## CdInSbTe [Pmn21], temperature: 300
Boltzmann equation in r2SCAN+rVV10 results
Tr(κ_L)/3 at 300 K from DFT (r2SCAN) and the Boltzmann transport equation: 4.64 W/(m·K)
lattice thermal conductivity along the least conductive direction at 300 K (BTE, r2SCAN): 4.11 W/(m·K)
ratio of largest to smallest principal lattice thermal conductivity at 300 K from the phonon Boltzmann equation at the r²SCAN level: 1.24
mean phonon Γ/ω at 300 K (r2SCAN BTE): 2.05 %
off-diagonal share of the lattice thermal conductivity at 300 K from r2SCAN Boltzmann transport: 1.69 %

## CuZn2ScO4 [P-3m1], temperature: 300
Boltzmann equation in r2SCAN results
Tr(κ_L)/3 at 300 K from DFT (r2SCAN) and the Boltzmann transport equation: 17.56 W/(m·K)
lowest directional κ_L at 300 K (r2SCAN): 13.1 W/(m·K)
lattice thermal conductivity anisotropy κ_max/κ_min at 300 K (r2SCAN): 1.5
mean phonon Γ/ω (r2SCAN, 300 K): 1.1 %
off-diagonal share of the lattice thermal conductivity at 300 K from r2SCAN Boltzmann transport: 1.40 %

## InAlSb2 [I-42d], temperature: 300
Boltzmann equation in r2SCAN+rVV10 results
Tr(κ_L)/3 at 300 K from DFT (r2SCAN) and the Boltzmann transport equation: 14.92 W/(m·K)
lattice thermal conductivity along the least conductive direction at 300 K (BTE, r2SCAN): 13.74 W/(m·K)
ratio of largest to smallest principal lattice thermal conductivity at 300 K from the phonon Boltzmann equation at the r²SCAN level: 1.13
mean phonon Γ/ω at 300 K (r2SCAN BTE): 0.60 %
off-diagonal share of the lattice thermal conductivity at 300 K from r2SCAN Boltzmann transport: 0.65 %

## MnV2O5 [Cmcm], temperature: 300
Boltzmann equation in r2SCAN results
remark: without scattering by spins
Tr(κ_L)/3 at 300 K from DFT (r2SCAN) and the Boltzmann transport equation: 3.89 W/(m·K)
lattice thermal conductivity along the least conductive direction at 300 K (BTE, r2SCAN): 2.88 W/(m·K)
ratio of largest to smallest principal lattice thermal conductivity at 300 K from the phonon Boltzmann equation at the r²SCAN level: 1.69

## cubic Y2O3 [Ia-3], temperature: 300, grain: 20
Boltzmann equation in r2SCAN results
Tr(κ_L)/3 at 300 K from DFT (r2SCAN) and the Boltzmann transport equation: 13.29 W/(m·K)
lattice thermal conductivity along the least conductive direction at 300 K (BTE, r2SCAN): 13.29 W/(m·K)
ratio of largest to smallest principal lattice thermal conductivity at 300 K from the phonon Boltzmann equation at the r²SCAN level: 1.00
mean phonon Γ/ω at 300 K (r2SCAN BTE): 1.26 %
off-diagonal share of the lattice thermal conductivity at 300 K from r2SCAN Boltzmann transport: 6.66 %
r²SCAN κ_l,avg at T = 300 K and grain size d = 20 nm: 3.8 W/(m·K)
experiment: thermal conductivity = 14 W/(m K) (293 K)